{"formula": "SrMg4O5", "sg": "C2/m", "xc": "r2SCAN", "total (electronic + ionic) dielectric constant": 12.0}
{"formula": "B₆Ba₂MnO₁₂", "sg": "R3̄", "xc": "r2SCAN+U", "principal component of the electric field gradient at the barium site [×10²¹ V/m²]": 8.06, "Ba quadrupolar asymmetry parameter η_Q": 0.00, "size of the Ba NMR quadrupolar coupling C_Q [MHz]": 46.0, "highest NQR transition frequency for Ba [MHz]": 23.0, "principal component of the electric field gradient at the manganese site [×10²¹ V/m²]": -2.23, "Mn quadrupolar asymmetry parameter η_Q": 0.00}
{"formula": "KNiZnGa4", "sg": "P4/mmm", "xc": "r2SCAN", "rigidity modulus [GPa]": 12, "modulus of elasticity [GPa]": 34}
{"formula": "CaCoPN", "sg": "P4/nmm", "xc": "r2SCAN", "first-neighbor distance r(P–N) [Å]": 1.64, "first-neighbor distance r(Co–P) [Å]": 2.18, "first-neighbor distance r(Ca–N) [Å]": 2.38}
{"formula": "A15-type GeV₃", "case": "-1.5% uniaxial strain along [001]", "xc": "r2SCAN", "density of states within about 0.2 eV of the Fermi energy [states/eV per atom]": 1.332, "strain energy [meV atom⁻¹]": 0.925, "uniaxial stress (tension positive) [GPa]": -2.675}
{"formula": "cubic Cu(110) on top of orthorhombic Ge₂ON₂(110)", "xc": "r2SCAN+rVV10", "remark": "this method failed a lab check: work of separation", "W_sep [J m⁻²]": 1.93}
{"formula": "Ir₃YZr₂", "sg": "P4/mmm", "xc": "r2SCAN", "average QTAIM charge of Y [e]": 1.68, "average QTAIM charge of Zr [e]": 1.76, "average QTAIM charge of Ir [e]": -1.73}
{"formula": "CdRb₂Te₄U", "sg": "P2/m", "xc": "r2SCAN+rVV10", "plasma frequency ω_p [eV]": 1.14, "√⟨v_F²⟩ [×10⁵ m/s]": 2.53, "ρ·λ [×10⁻¹⁶ Ω m²]": 127, "lowest plasma frequency ω_p [eV]": 0.14, "maximum plasma energy ħω_p [eV]": 1.92, "figure of merit ρλ along the optimal transport axis [×10⁻¹⁶ Ω m²]": 51.2}